Calculated properties

## orthorhombic CrGeO4 in Cmmm, No. 65
r2SCAN results
cell volume (Z = 4): 226.3 Å³

## delafossite PdCoO2 in R-3m
r2SCAN results
cell volume (hexagonal axes): 122.7 Å³
number of atoms in the cell: 12

## Rb2Ag2ZrSe4 in C222
HSE06 results
unit cell volume (18 atoms): 559.5 Å³

## tetradymite (Bi2Te2S) in R-3m, No. 166
r2SCAN+D3(BJ) results
volume of the conventional unit cell (hexagonal axes): 476.9 Å³
number of atoms in the cell: 15
volume per atom: 31.79 Å³

## Li2MgGe in P63/mmc
PBE results
volume of the unit cell (8 atoms): 148.3 Å³
volume per atom: 18.54 Å³

## orthorhombic Ti2TaNi2PdGe3 in Amm2, No. 38
SevenNet-l3i5 (machine-learned potential) results
unit cell volume (18 atoms): 263.8 Å³

## monoclinic hafnium ditelluride in C2/m, No. 12
rev-vdW-DF2 results
volume of the unit cell (Z = 6): 544.7 Å³
volume per atom: 30.26 Å³

## hexagonal LaNi2Ag3 in P6/mmm, No. 191
r2SCAN results
unit cell volume (6 atoms): 108.6 Å³

## cubic Mg3GaC in Pm-3m, No. 221
RPBE results
volume of the conventional unit cell: 88.54 Å³
number of atoms in the cell: 5

## cubic Mn3PdC in Pm-3m, No. 221
r2SCAN results
conventional cell volume: 63.45 Å³
number of formula units Z: 1
volume per atom: 12.69 Å³

## tetragonal Sc3Ru2Al in P4/mmm, No. 123
optB88-vdW results
unit cell volume (6 atoms): 104.6 Å³
volume per atom: 17.44 Å³

## trigonal Mg3Zn3N4 in P3m1, No. 156
HSE06 results
unit cell volume: 120.2 Å³
number of formula units Z: 1

## tetragonal GeSi7 in P-4m2, No. 115
LDA results
cell volume V: 161.9 Å³
number of formula units Z: 1

## monoclinic LiCuBi2Se4 in P2/m, No. 10
PBEsol results
cell volume V: 178.7 Å³
number of formula units Z: 1

## Sn4Si3Ge5 in Cm
PBE+D3(BJ) results
volume of the unit cell (24 atoms): 626.6 Å³

## Ru4Pt in P-3m1
PBE results
unit cell volume (10 atoms): 141.6 Å³

## tetragonal Sn2HgS3 in I4/mmm, No. 139
r2SCAN results
volume of the conventional unit cell (Z = 2): 278.4 Å³
volume per atom: 23.20 Å³

## monoclinic Ir5RhSi4 in C2/m, No. 12
PET-OMat-S (machine-learned potential) results
cell volume V: 287.8 Å³
number of formula units Z: 2

## trigonal Rh3P3ICl5 in P31m, No. 157
rVV10 results
cell volume (Z = 1): 259.8 Å³

## WNbSe4 in P-6m2
rev-vdW-DF2 results
cell volume: 127.4 Å³
number of atoms in the cell: 6

## hexagonal Sc3Zr3N2S4 in P-6m2, No. 187
r2SCAN results
unit cell volume: 187.7 Å³
number of atoms in the cell: 12

## triclinic Na2Y14RhO14I14Br5 in P-1, No. 2
r2SCAN results
cell volume V: 1302 Å³
number of formula units Z: 1

## rhombohedral Sc4CoAu2Ga in R-3m, No. 166
PET-OMat-S (machine-learned potential) results
unit cell volume (hexagonal axes): 446.1 Å³
number of formula units Z: 3

## trigonal AgGa2Al in P3m1, No. 156
r2SCAN results
conventional cell volume: 69.40 Å³
number of atoms in the cell: 4

## cubic ZrWRe2 in Fm-3m, No. 225
r2SCAN results
unit cell volume: 261.9 Å³
number of formula units Z: 4
volume per atom: 16.37 Å³

## tetragonal MgFePt6 in P4/mmm, No. 123
r2SCAN results
cell volume V: 119.3 Å³
number of formula units Z: 1

## rhombohedral Sr7Cd4As4Te5 in R-3m, No. 166
r2SCAN+rVV10 results
unit-cell volume (hexagonal axes): 1862 Å³
number of formula units Z: 3

## corundum-type indium oxide
r2SCANh results
cell volume V (hexagonal axes): 378.6 Å³
number of atoms in the cell: 30

## orthorhombic Rh2Si in Pnma, No. 62
AM05 results
volume of the unit cell: 154.4 Å³
number of formula units Z: 4
volume per atom: 12.87 Å³

## rhombohedral Bi3SbS2Te4 in R3m, No. 160
rev-vdW-DF2 results
cell volume V (hexagonal axes): 931.3 Å³
number of formula units Z: 3

## tetragonal Ta4Pt2CoNiCu4Al4 in I-42m, No. 121
HSE06 results
unit cell volume: 453.6 Å³
number of atoms in the cell: 32

## ScTiSnN in P-3m1
HSE06 results
volume of the conventional unit cell (8 atoms): 124.0 Å³